[r²SCAN] MgZn7O8 [Cm]: B/G ratio = 3.41, longitudinal sound velocity vL = 6.17 km s⁻¹, shear sound velocity = 2.83 km s⁻¹, mean sound velocity vm = 3.19 km s⁻¹, T_Debye = 417 K, minimum phonon thermal conductivity = 1.3 W m⁻¹ K⁻¹